DFT results

DFT (r2SCAN) run on W3V(110) (Fm-3m, #225), W3V-terminated, with W3V beneath finished: surface energy = 3.44 J/m²
DFT (r2SCAN) run on Zr3Zn2Ga4 (C2/m) finished: electrons per atom (filled shells, Zr 4d) = 3.3, band centre from the Fermi level (filled shells, Zr 4d) = -2.28 eV, electrons per atom (filled shells, Zn 3d) = 9.9, band centre from the Fermi level (filled shells, Zn 3d) = -7.94 eV, electrons per atom (filled shells, Ga 4s) = 1.1, band centre from the Fermi level (filled shells, Ga 4s) = -7.57 eV
r2SCAN+rVV10 with HSE06 band edges run on tetragonal PrSF(001)/cubic BaSnO3(100) heterostructure (remark: 4f levels left out) finished: valence offset (film less substrate) = 0.692 eV, conduction offset (film less substrate) = 0.184 eV
DFT (r2SCAN) run on Sc5GeS5 (C2/m) finished: field gradient Vzz (Ge) = -1.08 ×10²¹ V/m², field gradient's asymmetry (Ge) = 0.93, quadrupole coupling size (Ge) = 5.14 MHz, highest NQR line (Ge) = 0.792 MHz
hybrid DFT (HSE06) run on TaLaMg2O6 (R-3, #148), at 2.5 GPa finished: onset of strong absorption (10 per μm) = 6.066 eV, reflectance at 589 nm = 10.51 %, refractive index at 589 nm = 1.960, extinction coefficient at 589 nm = 0.000, refractive index at 193 nm = 2.976, extinction coefficient at 193 nm = 0.945
r2SCAN with HSE06 band edges run on BiGaIr2S6 (P21/m), iridium antisite on the bismuth site (remark: further charges may be stable) finished: transition level above valence band (0/-2) = 1.26 eV, transition level below conduction band (0/-2) = 0.39 eV
DFT (r2SCAN) run on BaMgRhIn3 (Pmma) finished: states at the Fermi level = 0.58 per eV per atom
DFT (r2SCAN) run on TlBe2(BO3)F2 (R32), (0001) surface, ending in half a plane of Tl over F finished: tensile surface stress averaged over directions = 0.3 N/m